Simulation summary

Calculations on monoclinic Sr2Ca3Bi4 [#14] with r2SCAN+rVV10 shifted to the HSE06 gap yield a calculated onset–gap separation (E_onset − E_gap) of 0.14 eV, an absorption threshold for vertical transitions at α = 10 μm⁻¹ of 1.89 eV, a direct contribution to the absorption coefficient at 589 nm of 19 per μm and an ideal PCE at 0.5 μm absorber thickness (direct transitions only) of 1.9 %.

Calculations on the O vacancy in rhombohedral MgHgO2 [#166] with r2SCAN with HSE06 band edges (remark: further charges may be stable) yield a no-phonon line energy for electron trapping by the defect in charge state +1 of 1.80 eV, a lattice relaxation energy for electron capture by the +1 charge state of 0.42 eV, a mean phonon energy ħω for electron capture at q = +1 of 46 meV, a lower limit of the Huang-Rhys parameter for electron capture at q = +1 of 9.1, a classical nonradiative multiphonon (NMP) barrier for electron capture in charge state +1 of 1.15 eV and a peak photon energy emitted if electron capture by the +1 charge state is radiative of 1.39 eV.

Calculations on Zn2Sc2S5 [R-3m] with r2SCAN+rVV10 yield a magnetic moment per atom of 0.00 μB per atom.

With r2SCAN+rVV10, we obtain for a (0001)-oriented surface of rhombohedral TlNdTe2 [#166] (top layer half a plane of Tl, then Te, from the bulk band edges) (remark: 4f levels left out) a surface EA of 2.89 eV.

Calculations on the (100) surface of CdZn4Se4S [Imm2] with r2SCAN yield a surface formation energy of 0.42 J m⁻².

With DD-RSH-CAM with spin-orbit coupling, we obtain for SrAu2O4 [I41/a] a calculated DD-RSH-CAM minimum direct gap minus fundamental gap of 0.00 eV.

Calculations on RaZnAsF [P4/nmm] with r2SCAN yield an electron band mass of 0.23 m_0.

With r2SCAN, we obtain for hexagonal Y3CuGa3Ge2 [#189] a shear modulus G of 45.5 GPa, a modulus of elasticity in tension of 116 GPa, a lateral contraction ratio ν of 0.27, a ρ_calc of 6.45 g/cm^3, a bulk modulus B of 84.4 GPa and a universal anisotropy index A^U of 0.68.

Calculations on MgGeAs2 [I-42d] with LDA (remark: doubtful: it includes the strain energy of another functional's geometry) yield a formation enthalpy of -0.24 eV per atom.

Calculations on triclinic BaLaNbO5 [#1] with r2SCAN yield a formation enthalpy of -3.30 eV per atom.

Calculations on rhombohedral InTlF6 [#148] with TM (remark: doubtful) yield a direction-averaged hole mass mh (harmonic mean) of 2.310 m_0.

Calculations on rhenium(0001)/magnesium orthosilicate (100) (olivine structure) with r2SCAN+rVV10 (remark: this method failed a lab check: a work of adhesion's change between two substrates) yield a separation work of 1.14 J m⁻², a Wad (capped at 2γ_metal) of 1.14 J m⁻² and a wetting angle θ of 130 °.

With r2SCAN+U, we obtain for MgMnGe2O6 [C2/c] a cv at 298 K of 0.569 J/g·K.

With HSE06+SOC, we obtain for conduction-band electrons in M-LiTa3O8 a Seebeck coefficient S at T = 600 K and doping concentration 1e+18 cm⁻³ of -678 μV K⁻¹, a Seebeck coefficient S at T = 600 K and doping concentration 1e+19 cm⁻³ of -480 μV K⁻¹, a Seebeck coefficient S at T = 600 K and doping concentration 1e+20 cm⁻³ of -284 μV K⁻¹ and a Seebeck coefficient S at T = 600 K and doping concentration 1e+21 cm⁻³ of -105 μV K⁻¹.

Calculations on cubic Cs2SrPbCl6 [#225] with PET-MAD-S 1.6+D3(BJ) (machine-learned potential) yield a V/N of 36.0 Å³ per atom.

Calculations on BaWO4 [P21/c] (at 600 K) with r2SCAN yield a phonon thermal conductivity along the a axis of 0.93 W/(m K), a LTC along the b-axis of 1.0 W/(m K) and a c-axis lattice thermal conductivity of 0.75 W/(m K).

With LDA, we obtain for Y3Zn [P4/mmm] a lowest zone-center optical phonon frequency (negative if imaginary) of 100.5 1/cm.

Calculations on a Ga self-interstitial in monoclinic SrGa2O4 [#14] with r2SCAN with HSE06 band edges (remark: further charges may be stable) yield a 0–0 transition energy for hole capture starting from charge state +1 of 2.53 eV, a relaxation energy for hole capture in charge state +1 of 1.43 eV, an average phonon energy ⟨ħω⟩ for hole trapping at a defect of charge +1 of 43 meV, a lower limit on the Huang–Rhys factor for hole capture by a center of charge +1 of 33.1, a classical hole capture barrier from the configuration coordinate diagram (initial charge +1) of 0.21 eV and an emission maximum assuming radiative hole capture by a center of charge +1 of 1.10 eV.

With r2SCAN+rVV10, we obtain for Im-3m Mo(111) on Pm-3m YB6(111) an ideal work of separation (W_sep) of 3.24 J m⁻², a shortest distance across the interface of 2.07 Å and a contact potential of -0.207 eV.

With r2SCAN, we obtain for strontium ye'elimite (Sr4Al6O12(SO4)) [#217] a me* (DOS) of 0.47 m_0, an effective density of states for electrons at T = 300 K of 8.2e+18 per cm³, an energy of the next conduction band above the lowest one of 2.08 eV, an effective mass of a hole (m*h) of 21 m_0, an effective hole mass for density of states calculations of 26 m_0 and an effective density of states for holes at T = 300 K of 3.3e+21 per cm³.

With r2SCAN, we obtain for U3Co2Ge7 [Cmmm] a U 6d partial density of states at the Fermi level per eV per U atom of 0.21, a U 5f partial density of states at the Fermi level per eV per U atom of 0.81, a Co 3d partial density of states at the Fermi level per eV per Co atom of 0.41, a Ge 4s partial density of states at the Fermi level per eV per Ge atom of 0.016 and a Ge 4p partial density of states at the Fermi level per eV per Ge atom of 0.11.

With r2SCAN, we obtain for tetragonal MgAg2Zn2 [#127] a mean atoms-in-molecules (AIM) basin volume for Mg of 7.8 Å³, a mean atoms-in-molecules (AIM) basin volume for Ag of 21.8 Å³ and a mean atoms-in-molecules (AIM) basin volume for Zn of 16.5 Å³.

Calculations on triclinic C12H12N2 [#2] with r2SCAN+rVV10 yield an electron band mass of 3.50 m_0.

Calculations on triclinic Sm2Zn(SO4)2(TeO3)2 [#2] with r2SCAN yield a Sm a-axis RMS displacement at 298 K of 0.087 Å, an rms displacement of Sm along the b axis at 298 K of 0.081 Å, a 298 K rms displacement ⟨u_c²⟩^(1/2) of samarium atoms of 0.083 Å, a Zn a-axis RMS displacement at 298 K of 0.087 Å, an rms displacement of Zn along the b axis at 298 K of 0.105 Å and a 298 K rms displacement ⟨u_c²⟩^(1/2) of zinc atoms of 0.093 Å.